DFT results

Be2TeSe (P-4m2, no. 115); GGA-PBEsol; mean linear thermal expansion coefficient at 300 K: 7.360 10⁻⁶/K; mean Grüneisen parameter at 300 K: 0.875; heat capacity at constant pressure at 300 K: 81.36 J/(mol K); entropy at 298.15 K: 96.80 J/(mol K)
CsSbS2 (C2/c, no. 15); a learned potential, harmonic, on a structure that the potential relaxed and DFT didn't; ratio of the lowest phonon gap's upper edge to its lower (1 if there is no gap) by a learned potential: 1.2; zero-point energy by a learned potential: 27.6 meV per atom; vibrational entropy at 298 K by a learned potential: 167.2 J/(mol K)
L12 TaRh3; GGA-PBEsol; mean linear thermal expansion coefficient at 300 K: 7.077 10⁻⁶/K; mean Grüneisen parameter at 300 K: 2.239; heat capacity at constant pressure at 300 K: 96.96 J/(mol K); entropy at 298.15 K: 127.08 J/(mol K)
CsCl-type CsBr (Pm-3m); GGA-PBEsol; mean linear thermal expansion coefficient at 300 K: 49.69 10⁻⁶/K; mean Grüneisen parameter at 300 K: 2.205; heat capacity at constant pressure at 300 K: 54.40 J/(mol K); entropy at 298.15 K: 114.20 J/(mol K) [experimental value: linear thermal expansion coefficient 47 10⁻⁶/K (cubic, 273 K), Grüneisen parameter 2.008 (CsCl type, single crystal, 286 K, ultrasonic pulse), heat capacity 51.8 J/(mol K) (298 K), standard entropy 113.05 J/(mol K) (298 K)]
Hf2Zr3Rh3N (P63/mcm, no. 193); a learned potential, quasi-harmonic to first order, at constant pressure, on a structure that the potential relaxed and DFT didn't; heat capacity at constant pressure at 300 K by a learned potential: 211.5 J/(mol K)
WRu2Al (Fm-3m, no. 225); PET-OMAD-S (machine-learned potential); lowest optical phonon at the zone centre (negative if imaginary): 157.5 cm⁻¹; mean linear thermal expansion coefficient at 300 K: 8.258 10⁻⁶/K; mean Grüneisen parameter at 300 K: 2.338; heat capacity at constant pressure at 300 K: 94.04 J/(mol K); entropy at 298.15 K: 124.24 J/(mol K)
MnIBr (P2221, no. 17); PET-OMat, harmonic (on a structure that the potential relaxed and DFT didn't); ratio of the lowest phonon gap's upper edge to its lower (1 if there is no gap) by a learned potential: 1.54; zero-point energy by a learned potential: 18.8 meV per atom; vibrational entropy at 298 K by a learned potential: 151.2 J/(mol K); harmonic heat capacity at 298 K by a learned potential: 72.6 J/(mol K)
PdAg5HgIn (P4/mmm, no. 123); PBEsol, quasi-harmonic to first order, at constant pressure, with the electrons' part, if any; heat capacity at constant pressure at 300 K by PBEsol: 205.6 J/(mol K)